Formula	Symmetry	Functional	Result
LiBO2	P3m1	LDA	unit cell volume (4 atoms) 28.56 Å³
rhombohedral ordered Cd0.5Mg0.5O	R-3m, rhombohedral	MACE-MPA-0 (machine-learned potential)	unit cell volume (hexagonal axes, 12 atoms) 138.9 Å³
MgCu2-type ZrW2	-	r²SCAN	unit cell volume (24 atoms) 444.5 Å³
trigonal ZrSn2Se6	P-3m1, trigonal	rVV10	unit cell volume 241.0 Å³; number of atoms in the cell 9
hexagonal Na2Cu2SeTe	P-6m2, hexagonal	WC	unit cell volume 130.5 Å³; number of formula units Z 1; volume per atom 21.76 Å³
orthorhombic NaSn3P3	Pmc2_1, orthorhombic	r2SCAN+rVV10	unit cell volume (14 atoms) 368.5 Å³
Al2NP	P3m1	PET-MAD-S 1.6+D3(BJ) (machine-learned potential)	unit cell volume (Z = 2) 117.8 Å³
monoclinic CsNaPdO2	C2/m, monoclinic	GGA-PBEsol	unit cell volume (Z = 4) 377.0 Å³; volume per atom 18.85 Å³
monoclinic Mg2CoWO6	C2/m, monoclinic	r2SCAN+U	unit cell volume (60 atoms) 684.6 Å³
triclinic NdVO3	P-1, triclinic	r2SCAN+U	unit cell volume (20 atoms) 238.0 Å³
tetragonal CdIn2SnP4	I-42m, tetragonal	HSE06+D3	unit cell volume (Z = 2) 393.8 Å³
Cd9Li	P4/mmm	r2SCAN+SOC	unit cell volume (10 atoms) 208.8 Å³; volume per atom 20.88 Å³